Simulation summary

compound, symmetry, theory, ρ_calc [g/cm^3], cohesive energy [eV per atom]
Al₂BiAsO₆, "P3̄, trigonal", r²SCAN+rVV10, 5.43, 5.34